First-principles data

Task: estimate the r2SCAN+rVV10 result for monoclinic C$_{14}$H$_{16}$Cl$_{2}$N$_{4}$O$_{4}$ [No. 15].
Answer: principal EFG component V$_{zz}$ at the Cl site -2.52 ×10²¹ V/m², electric field gradient asymmetry η at the chlorine nucleus 0.68, magnitude of the Cl quadrupole coupling constant 4.98 MHz and max. NQR freq. (Cl) 2.67 MHz

Q: What does a dielectric-dependent hybrid + spin-orbit coupling give for La0.5Y0.5InO3/PbZrO3 on BiScO3(001) (remark: this method failed a lab check: barrier for electrons)?
A: The conduction band offset (PbZrO$_{3}$ relative to La$_{0.5}$Y$_{0.5}$InO$_{3}$) is -0.843 eV.

Task: estimate the DFT-r2SCAN result for trigonal NaO$_{6}$TeV [No. 163].
Answer: avg. Bader charge (Na) 0.91 e, avg. Bader charge (V) 2.38 e, avg. Bader charge (Te) 3.42 e and avg. Bader charge (O) -1.12 e

Q: What does DFT-r2SCAN give for Ir and Ni on each other's sites in rhombohedral Al$_{4}$Co$_{2}$IrNi [No. 166] (charge: 0)?
A: The defect formation energy E$_{form}$ of a closely spaced antisite pair is 0.05 eV.

Task: estimate the DFT-r2SCAN result for triclinic CuNpO$_{5}$Sr [No. 2].
Answer: volume 14.9 Å^3/atom

Task: estimate the DFT-r2SCAN result for CoRhAs [Pnma].
Answer: magnetic moment at the Co site 0.85 μ_B and magnetic moment at the Rh site 0.06 μ_B

Task: estimate the r2SCAN's bands fitted to HSE06's (with spin-orbit coupling) result for tetragonal InRhS$_{3}$ [No. 141] (temperature: 600, bands: hse06, carriers: electrons, doping: 19).
Answer: E$_{g}$ used (HSE06+SOC) 1.64 eV

Q: What does PBEsol+DMFT give for cubic Fe$_{12}$Pd$_{3}$Pt [No. 229]?
A: The largest paramagnetic-state d-shell local moment at long times is 2.091 μ_B and the largest unscreened (instantaneous) d-shell local moment is 2.542 μ_B.

Q: What does DFT-r2SCAN give for cubic Ca$_{3}$Ge$_{4}$Ru$_{4}$ [No. 217]?
A: The mean Ca Bader volume is 14.4 Å³, the mean Ru Bader volume is 20.9 Å³ and the mean Ge Bader volume is 22.3 Å³.

Task: estimate the r2SCAN+U result for orthorhombic CrCmO$_{3}$ [No. 62].
Answer: max. atomic-sphere spin moment m$_{s}$ 6.38 μ_B, mean spin-splitting energy over the uppermost 1 eV of the occupied bands 0.016 eV, mean spin-splitting energy over the first 1 eV of the unoccupied bands 0.012 eV and min E(other magnetic orders) − min E(altermagnetic orders) 2.5 meV per magnetic atom

Q: What does r2SCAN+rVV10 give for the cubic TlCl(110)/rhombohedral Bi$_{2}$Te$_{3}$(0001) interface?
A: The work per unit area to separate the interface into two free surfaces is 0.28 J/m^2, the minimum interfacial distance is 3.53 Å and the interfacial dipole is 0.11 eV.

Task: estimate the r2SCAN+rVV10 result for In3Sc2ErSe6 [#12].
Answer: DOS effective mass m$_{d}$* of the conduction band 2.5 mₑ, electron effective density of states (Nc) at 300 K 1e+20 cm⁻³, energy separation to the next conduction band 0.01 eV, effective hole mass 0.22 mₑ, m$_{h}$* (DOS) 0.26 mₑ and 300 K effective density of valence-band states N$_{V}$ 3.3e+18 cm⁻³